Simulation summary

When O3 Ru1 Sr1 in P21/m is calculated with DFT-HSE06, the electronic permittivity is 5.01, the refractive index is 2.24, the birefringence is 0.437, the reflectance below the gap is 0.146 and the electronic polarisability is 8.93 Å³ per formula unit.
We ran DFT-HSE06 on Nd2O3 in P-3m1 and found that its electronic permittivity is 4.14, its refractive index is 2.03, its birefringence is 0.035, its reflectance below the gap is 0.116 and its electronic polarisability is 9.45 Å³ per formula unit. Experimentally, it has a refractive index of 1.95 (at 2000 nm).
When Ba2 Ca1 Se3 in P-3m1 is calculated with DFT-HSE06, the electronic permittivity is 4.86, the refractive index is 2.20, the birefringence is 0.014, the reflectance below the gap is 0.141 and the electronic polarisability is 26.1 Å³ per formula unit.
We ran r2SCAN and HSE06 on Eu1 F4 Mg1 in Cmcm (remark: has imaginary modes) and found that its electronic permittivity is 2.22, its refractive index is 1.49, its birefringence is 0.036, its reflectance below the gap is 0.039, its electronic polarisability is 5.56 Å³ per formula unit and its highest polar longitudinal frequency is 652 cm-1.
When Ca2MnVO6 in P21/m is calculated with r2SCAN+U and HSE06 (remark: has imaginary modes), the electronic permittivity is 5.93, the refractive index is 2.44, the birefringence is 0.120, the reflectance below the gap is 0.175, the electronic polarisability is 16.2 Å³ per formula unit and the highest polar longitudinal frequency is 804 cm-1.
When 6H-perovskite Ba3CoSb2O9 is calculated with r2SCAN+U and HSE06, the electronic permittivity is 3.81, the ionic permittivity is 14.6, the refractive index is 1.95, the birefringence is 0.033, the reflectance below the gap is 0.104 and the electronic polarisability is 25.0 Å³ per formula unit.
When Cu1 In4 S8 Sb1 in R3m is calculated with DFT-HSE06, the electronic permittivity is 7.65, the refractive index is 2.77, the birefringence is 0.063, the reflectance below the gap is 0.220 and the electronic polarisability is 52.2 Å³ per formula unit.
We ran r2SCAN+U and HSE06 on As1 Ca1 Cr1 O5 in C2/c and found that its electronic permittivity is 3.66, its ionic permittivity is 6.99, its refractive index is 1.91, its birefringence is 0.155, its reflectance below the gap is 0.098 and its electronic polarisability is 10.7 Å³ per formula unit.